DFT results

Y3SiN [Pm-3m, No. 221] by GGA-PBEsol (remark: doubtful: two programs disagree under PBEsol) -> volume of the conventional unit cell (5 atoms) 100.3 Å³
Ti6Al3C2N [Cm, No. 8] by AM05 -> unit cell volume 321.3 Å³, number of atoms in the cell 24, volume per atom 13.39 Å³
BiCuF6 [R-3, No. 148] by HSE -> conventional cell volume (hexagonal axes) 392.4 Å³, number of atoms in the cell 24
Pd5Au5Al2 [C2/m, No. 12] by r²SCAN -> cell volume 378.2 Å³, number of atoms in the cell 24
PuSbTe [P4/nmm, No. 129] by LDA -> volume of the conventional unit cell 155.4 Å³, number of atoms in the cell 6
SnPbGe2Si8 [P1, No. 1] by r²SCAN -> volume of the conventional unit cell 275.1 Å³, number of atoms in the cell 12
SrO [P63/mmc, No. 194] by vdW-DF-cx -> unit cell volume (Z = 2) 80.17 Å³
Ga4AlSbP4 [Cm] by HSE -> unit cell volume 438.0 Å³, number of formula units Z 2
ZrNCl [R-3m, No. 166] by PBE+D3(BJ) -> cell volume V (hexagonal axes, 18 atoms) 309.2 Å³
PtBi2Se [R-3m] by SevenNet-0 (machine-learned potential) (remark: doubtful: it relaxed to a cell whose proportions differ from the given one's by over 8%) -> volume of the conventional unit cell (hexagonal axes) 316.5 Å³, number of atoms in the cell 12
MnCo2AuN [P4/mmm, No. 123] by r²SCAN -> unit-cell volume (Z = 1) 58.35 Å³
WMoSSe3 [P21/m] by rev-vdW-DF2 -> volume of the conventional unit cell (12 atoms) 239.5 Å³